We ran Boltzmann equation in the hybrid HSE06 on rhombohedral TiNb3O6 [R-3] and found that its κC/(κP + κC) at 300 K (phonon BTE, HSE06) is 2.56 %, its κL,max/κL,min at 300 K (HSE06, BTE) is 1.15, its HSE06 Boltzmann-transport lattice thermal conductivity κl along the poorest-conducting direction at 300 K is 11.98 W/m·K, its mean phonon Γ/ω (HSE06, 300 K) is 1.1 % and its orientation-averaged phonon thermal conductivity at 300 K calculated with the HSE06 hybrid functional is 12.56 W/m·K.